Crystal  Space group  Method  Remark  Result
Sr$_6$CaMg  #139  r2SCAN  -  volume of the unit cell (16 atoms) 799.4 Å³
Cs2Sc(HPO3)2Cl  P-3  r2SCAN  -  unit cell volume 259.3 Å³; number of atoms in the cell 14
NiPd3Si4  I4mm  PBEsol  -  cell volume (Z = 2) 213.8 Å³
UPt$_4$Cd  #216  r2SCAN  not the ground state; doubtful  conventional cell volume (Z = 4) 437.1 Å³